First-principles data

We ran PBEsol + SOC on tetragonal Au₅MgCa [I4̄m2, tetragonal] and found that its resistivity temperature coefficient α at room temperature is 0.34 % per K, its ρ(77 K) is 3.8 μΩ-cm, its lowest 8 nm nanowire resistivity among the three axes at room temperature is 33 μΩ-cm, its current-weighted average electron MFP ⟨ℓ⟩ at room temperature is 10 nm, its τ_Drude (300 K) is 13 fs and its κe (Wiedemann–Franz, 300 K) is 41 W/(m·K).
We ran SevenNet-l3i5 (machine-learned potential) on rhombohedral Zn₂Hg₂CdTe₅ [R3m, rhombohedral] (remark: without LO-TO splitting) and found that its top zone-centre optical mode is 167 1/cm.
As measured, Al2O3 (sapphire, R-3c) has a band gap of 9.0 eV. When orthorhombic Al₂O₃ (aluminium oxide) [Cmc2₁, orthorhombic] is calculated with DD-r2SCANH, the computed bandgap is 8.6 eV.
When tetragonal PtTl₂I₄ [P4/mmm, tetragonal] is calculated with r2SCAN+rVV10, the Pt–I nearest-neighbor distance is 2.62 Å and the Tl–I nearest-neighbor distance is 3.57 Å.
When rhombohedral SnTl₃K₃O₈ [R3̄m, rhombohedral] (at 300 K) is calculated with r2SCAN meta-GGA, the lattice thermal conductivity κL of an individual 100 nm crystallite along the a axis is 3.0 W/(m·K), the κL along b in a single 100 nm grain is 3.0 W/(m·K) and the intragranular κ_lat along the c axis (grain size 100 nm) is 1.3 W/(m·K).
When monoclinic MoCs₂O₂S₂ [C2/c, monoclinic] is calculated with r2SCAN+rVV10, the elastic stiffness constant C46 is 0.5 GPa.
When rhombohedral La₂TeS [R3̄m, rhombohedral] is calculated with HSE06 hybrid DFT, the computed Eg (with SOC) is 0.00 eV.
When hexagonal Zn₁₅Ni [P6̄m2, hexagonal] is calculated with r2SCAN meta-GGA, the mean atoms-in-molecules (AIM) basin volume for Ni is 13.5 Å³ and the mean atoms-in-molecules (AIM) basin volume for Zn is 13.6 Å³.
We ran r2SCAN meta-GGA on La on BAs(110) and found that its interfacial energy σ is -2.73 J/m².
When SbN2Te2 [C2/m] is calculated with r2SCAN+rVV10, the elastic stiffness constant C46 is -0.2 GPa.
We ran HSE06+D3 on a 2D form of monoclinic ZrTeS₄ [P2/m, monoclinic] (4 layers) and found that its cleavage energy is 0.2 J/m².
We ran r2SCAN+rVV10 on tetragonal RbICl₄ [I4/mcm, tetragonal] and found that its rubidium electric field gradient (Vzz) is 1.10 ×10²¹ V/m², its η of the EFG at Rb is 0.00, its magnitude of CQ(Rb) is 3.55 MHz, its highest ν_NQR(Rb) is 1.77 MHz, its iodine electric field gradient (Vzz) is -183 ×10²¹ V/m² and its η of the EFG at I is 0.01.
When LaAg2Zn5 [Immm] is calculated with r2SCAN meta-GGA, the Re(ε) at 633 nm is -16 and the imaginary part of the dielectric constant at a wavelength of 633 nm is 17.
When triclinic GaFeBi₂O₆ [P1, triclinic] is calculated with r2SCAN+U shifted to the HSE06 gap, the n(0) is 2.27, the ε∞ is 5.14, the index of refraction n for 589 nm light is 2.36, the long-wavelength birefringence is 0.108, the double refraction for 589 nm light is 0.124 and the Abbe coefficient is 18.
When orthorhombic MgSiAsP [I2₁2₁2₁, orthorhombic] is calculated with r2SCAN meta-GGA (remark: signs depend on the cell's orientation), the electronic part of the linear electro-optic coefficient r63 is 2.97 pm/V, the electronic part of the linear electro-optic coefficient r41 is 2.83 pm/V and the electronic part of the linear electro-optic coefficient r52 is 2.84 pm/V.
When YPt8Ag3 [R3m] is calculated with r2SCAN meta-GGA, the CIELAB lightness L* is 82, the a* (CIELAB colour) is -2, the colour coordinate b* is 5 and the CIE 1976 a,b chroma is 5.